First-principles data

Formula; Space group; Method; Result
W16Sr7SbO48; P1, #1; r2SCAN+U; "unit cell volume 1034 Å³; number of atoms in the cell 72; volume per atom 14.36 Å³"
Pd4W; I4/m, #87; rMS-RPBEl; volume of the unit cell (10 atoms) 147.0 Å³
Al3CuRh2W2; P4mm, #99; HSE12s+SOC; "unit cell volume 114.1 Å³; number of formula units Z 1"
SOBr2; Pca21, #29; r2SCAN+rVV10; unit cell volume (32 atoms) 827.5 Å³
Cr3GeC; Cmcm; DFT (PBE); "unit cell volume 228.2 Å³; number of atoms in the cell 20"
Np2CrTl3Te6; C2/m, #12; r2SCAN+rVV10; cell volume V (Z = 2) 798.2 Å³
HfSe3; P21/m, #11; HSE06+D3; cell volume V (8 atoms) 177.9 Å³
HgRe2Ti4; P4/nmm, #129; r2SCAN+rVV10; "cell volume V 230.0 Å³; number of atoms in the cell 14"
ilmenite-type MgGeO3; R-3; hybrid DFT (HSE06); "cell volume V (hexagonal axes) 290.1 Å³; number of atoms in the cell 30; volume per atom 9.671 Å³"
RhRu3; Pm-3m, #221; DFT (PBEsol); unit cell volume (Z = 1) 53.52 Å³
ScZn2; P6/mmm; DFT (PBEsol); cell volume (3 atoms) 50.03 Å³
PbCsBr3; Pnma, #62; DFT (LDA); cell volume (Z = 4) 685.9 Å³
ZnPdMg2; Cmcm, #63; DFT (r2SCAN); "unit-cell volume 272.5 Å³; number of atoms in the cell 16"
AgPd3Hf2; P4mm, #99; DFT (LDA); "unit cell volume (Z = 1) 98.18 Å³; volume per atom 16.36 Å³"
V2ScN2Br; P-6m2, #187; DFT (PBEsol); "volume of the conventional unit cell 75.69 Å³; number of atoms in the cell 6"
gamma-MoC; -; hybrid DFT (HSE06); "unit-cell volume 20.24 Å³; number of formula units Z 1"